DFT results

Zr2NbC2 (C2/m) / r2SCAN / absorption cross section per particle volume (C_abs/V) for a small sphere immersed in water, 400 to 700 nm: 15 μm²/μm³ / absorption cross section per particle volume (C_abs/V) for a small sphere immersed in water, 700 to 1350 nm: 7.1 μm²/μm³
orthorhombic Ta₃Mo₂Ir (No. 65) / r2SCAN / absorption cross section per particle volume (C_abs/V) for a small sphere immersed in water, 400 to 700 nm: 9.9 μm²/μm³ / absorption cross section per particle volume (C_abs/V) for a small sphere immersed in water, 700 to 1350 nm: 3.2 μm²/μm³
rhombohedral LaMgPd₄Zn₂ (No. 166) / r2SCAN / absorption cross section per particle volume (C_abs/V) for a small sphere immersed in water, 400 to 700 nm: 25 μm²/μm³ / absorption cross section per particle volume (C_abs/V) for a small sphere immersed in water, 700 to 1350 nm: 4.1 μm²/μm³
cubic platinum(II,IV) oxide (No. 223) / r2SCAN / absorption cross section per particle volume (C_abs/V) for a small sphere immersed in water, 400 to 700 nm: 23 μm²/μm³ / absorption cross section per particle volume (C_abs/V) for a small sphere immersed in water, 700 to 1350 nm: 15 μm²/μm³
orthorhombic La₂Cu₃Zn₂ (No. 63) / r2SCAN / absorption cross section per particle volume (C_abs/V) for a small sphere immersed in water, 400 to 700 nm: 21 μm²/μm³ / absorption cross section per particle volume (C_abs/V) for a small sphere immersed in water, 700 to 1350 nm: 4.3 μm²/μm³
Ba2SrSb2 (P4/mbm) / r2SCAN+rVV10 / absorption cross section per particle volume (C_abs/V) for a small sphere immersed in water, 400 to 700 nm: 9.9 μm²/μm³ / absorption cross section per particle volume (C_abs/V) for a small sphere immersed in water, 700 to 1350 nm: 3.4 μm²/μm³
tetragonal Ba₅ZnIn₄ (No. 123) / r2SCAN / absorption cross section per particle volume (C_abs/V) for a small sphere immersed in water, 400 to 700 nm: 37 μm²/μm³ / absorption cross section per particle volume (C_abs/V) for a small sphere immersed in water, 700 to 1350 nm: 6.8 μm²/μm³
La4Ni5Cu2 (P2/m) / r2SCAN / absorption cross section per particle volume (C_abs/V) for a small sphere immersed in water, 400 to 700 nm: 14 μm²/μm³ / absorption cross section per particle volume (C_abs/V) for a small sphere immersed in water, 700 to 1350 nm: 5.3 μm²/μm³
orthorhombic Sc₅Ir₆Zn (No. 71) / r2SCAN / absorption cross section per particle volume (C_abs/V) for a small sphere immersed in water, 400 to 700 nm: 21 μm²/μm³ / absorption cross section per particle volume (C_abs/V) for a small sphere immersed in water, 700 to 1350 nm: 4.4 μm²/μm³
orthorhombic PdIrTe₃ (No. 36) / r2SCAN / absorption cross section per particle volume (C_abs/V) for a small sphere immersed in water, 400 to 700 nm: 14 μm²/μm³ / absorption cross section per particle volume (C_abs/V) for a small sphere immersed in water, 700 to 1350 nm: 6.4 μm²/μm³
monoclinic SrMg₃In₂ (No. 12) / r2SCAN / absorption cross section per particle volume (C_abs/V) for a small sphere immersed in water, 400 to 700 nm: 14 μm²/μm³ / absorption cross section per particle volume (C_abs/V) for a small sphere immersed in water, 700 to 1350 nm: 4.8 μm²/μm³
tetragonal MgPd₂Ga₂ (No. 127) / r2SCAN / absorption cross section per particle volume (C_abs/V) for a small sphere immersed in water, 400 to 700 nm: 17 μm²/μm³ / absorption cross section per particle volume (C_abs/V) for a small sphere immersed in water, 700 to 1350 nm: 4.9 μm²/μm³
orthorhombic Ca₈Mg₂Sn (No. 71) / r2SCAN / absorption cross section per particle volume (C_abs/V) for a small sphere immersed in water, 400 to 700 nm: 43 μm²/μm³ / absorption cross section per particle volume (C_abs/V) for a small sphere immersed in water, 700 to 1350 nm: 7.6 μm²/μm³
ZrPt7Ge2 (I4/mmm) / r2SCAN / absorption cross section per particle volume (C_abs/V) for a small sphere immersed in water, 400 to 700 nm: 10 μm²/μm³ / absorption cross section per particle volume (C_abs/V) for a small sphere immersed in water, 700 to 1350 nm: 4.3 μm²/μm³
tetragonal Ti₄GaGe₇ (No. 119) / r2SCAN / absorption cross section per particle volume (C_abs/V) for a small sphere immersed in water, 400 to 700 nm: 9.0 μm²/μm³ / absorption cross section per particle volume (C_abs/V) for a small sphere immersed in water, 700 to 1350 nm: 3.4 μm²/μm³
monoclinic CaY₄S₄ (No. 12) / r2SCAN / absorption cross section per particle volume (C_abs/V) for a small sphere immersed in water, 400 to 700 nm: 41 μm²/μm³ / absorption cross section per particle volume (C_abs/V) for a small sphere immersed in water, 700 to 1350 nm: 8.3 μm²/μm³
L10 CoNi (No. 123) / r2SCAN / absorption cross section per particle volume (C_abs/V) for a small sphere immersed in water, 400 to 700 nm: 12 μm²/μm³ / absorption cross section per particle volume (C_abs/V) for a small sphere immersed in water, 700 to 1350 nm: 3.8 μm²/μm³
monoclinic CaY₂Zr₃N₆ (No. 12) / r2SCAN / absorption cross section per particle volume (C_abs/V) for a small sphere immersed in water, 400 to 700 nm: 8.5 μm²/μm³ / absorption cross section per particle volume (C_abs/V) for a small sphere immersed in water, 700 to 1350 nm: 35 μm²/μm³
tetragonal YFeCoB₂ (No. 119) / r2SCAN / absorption cross section per particle volume (C_abs/V) for a small sphere immersed in water, 400 to 700 nm: 18 μm²/μm³ / absorption cross section per particle volume (C_abs/V) for a small sphere immersed in water, 700 to 1350 nm: 7.1 μm²/μm³
tetragonal Sc₂RhPt₃Si₄ (No. 115) / r2SCAN / absorption cross section per particle volume (C_abs/V) for a small sphere immersed in water, 400 to 700 nm: 15 μm²/μm³ / absorption cross section per particle volume (C_abs/V) for a small sphere immersed in water, 700 to 1350 nm: 6.7 μm²/μm³
tetragonal Sc₂Ru₅B₂As (No. 127) / r2SCAN / absorption cross section per particle volume (C_abs/V) for a small sphere immersed in water, 400 to 700 nm: 9.7 μm²/μm³ / absorption cross section per particle volume (C_abs/V) for a small sphere immersed in water, 700 to 1350 nm: 6.8 μm²/μm³
orthorhombic LaRuZn₄ (No. 51) / r2SCAN / absorption cross section per particle volume (C_abs/V) for a small sphere immersed in water, 400 to 700 nm: 18 μm²/μm³ / absorption cross section per particle volume (C_abs/V) for a small sphere immersed in water, 700 to 1350 nm: 5.7 μm²/μm³
orthorhombic YNi₅P₃ (No. 63) / r2SCAN / absorption cross section per particle volume (C_abs/V) for a small sphere immersed in water, 400 to 700 nm: 18 μm²/μm³ / absorption cross section per particle volume (C_abs/V) for a small sphere immersed in water, 700 to 1350 nm: 5.7 μm²/μm³
tetragonal In₃Bi (No. 139) / r2SCAN+rVV10 / absorption cross section per particle volume (C_abs/V) for a small sphere immersed in water, 400 to 700 nm: 6.4 μm²/μm³ / absorption cross section per particle volume (C_abs/V) for a small sphere immersed in water, 700 to 1350 nm: 1.7 μm²/μm³
orthorhombic Cu₂Al (No. 63) / r2SCAN / absorption cross section per particle volume (C_abs/V) for a small sphere immersed in water, 400 to 700 nm: 17 μm²/μm³ / absorption cross section per particle volume (C_abs/V) for a small sphere immersed in water, 700 to 1350 nm: 4.3 μm²/μm³
tetragonal Cu₈Ag (No. 139) / r2SCAN / absorption cross section per particle volume (C_abs/V) for a small sphere immersed in water, 400 to 700 nm: 28 μm²/μm³ / absorption cross section per particle volume (C_abs/V) for a small sphere immersed in water, 700 to 1350 nm: 1.1 μm²/μm³